Calculated properties

Crystal, Space group, System, Functional, Remark, Cleavage energy [J/m2]
ReMoS4, "Cm, no. 8", "freestanding sheet, 2-layer stack", LDA, -, 0.34
Mo2ZrO8, "P-3m1, no. 164", "freestanding sheet, 2-layer stack", PBE+D3(BJ), -, 0.46
H4CdZnO4, P2/m, "sheet, 1 layer", MACE-MPA-0+D3(BJ) (machine-learned potential), -, 0.42
ZrTiPTe2, "R3m, no. 160", "freestanding sheet, 1 layer thick", PBE+D3(BJ), -, 0.64
SnCuO2, "P4mm, no. 99", "freestanding sheet, 3-layer stack", LDA, doubtful, 0.29
HfTe2, "P-3m1, no. 164", "freestanding sheet, 4-layer stack", PBE+D3(BJ), -, 0.55
Sn3SSe5, Cm, "sheet, 2 layers", r2SCAN+D3(BJ), -, 0.30
2H-WSSe, P63mc, "sheet, 1 layer", PBE+D3(BJ), -, 0.59